DFT results

The 151Eu Mössbauer spectrum of K3Eu(AsO4)2 in P2_1/m, No. 11 was studied in DFT-r2SCAN, where its isomer shift against EuF3 (Eu) equals 1.0 mm/s.
Within DFT-HSE06, CsNa2CrO4 in I-42m, No. 121 is found to have a sizes of the largest moments within atomic spheres (Cr) of 0.80 μB.
The (0001) surface of VFe4AlSi2 in R-3m (ending in Al over Fe, from the bulk band edges) was studied in DFT-HSE06, where its surface ionization energy equals 4.74 eV.
Cs2GaTiS4 in Fddd was studied in r2SCAN+rVV10, where its volume equals 31.0 Å³/atom.
Within r2SCAN+U shifted to the HSE06 gap, K3CeCl6 in R-3, No. 148 is found to have a refractive index at long wavelengths of 1.50, an electronic permittivity of 2.26, a refractive index at 589 nm of 1.52, a birefringence at long wavelengths of 0.007, a birefringence at 589 nm of 0.007 and a Abbe number of 62.
A fluorine substitutional on oxygen (F_O) in Y4Si2O7S3 in I4_1/amd, No. 141 (Wyckoff position 16h (0, 0.02, 0.17), at the chemical potential limit most favourable to the defect) was studied in r2SCAN with HSE06 band edges, where its formation energy with Fermi level in mid gap equals 0.58 eV.
Within r2SCAN+rVV10, TlPbPSe4 in Pna21 is found to have a calculated non-polar reference's band gap of 1.37 eV.
ZnPt2Te2 in R-3m, No. 166 was studied in r2SCAN+rVV10, where its shear modulus equals 35 GPa and its Young's modulus equals 92 GPa.
Within DFT (LDA), GaB2 in P6/mmm, No. 191 (keeping the AlB2 lattice) is found to have a lowest optical phonon at the zone centre (negative if imaginary) of 178.4 cm⁻¹.
Within r2SCAN+rVV10, CdClF in R-3m, No. 166 is found to have an energy of formation of -1.98 eV/atom.
Within rev-vdW-DF2, Zr2AuGe2(1 0 0) surface in P4/mbm, No. 127 (t_film = 6.8 Å) is found to have a density of states within about 0.2 eV of the Fermi level of 0.789 states/eV per atom.
TaSbO5 in C2/c was studied in DFT-r2SCAN, where its static permittivity equals 21.7.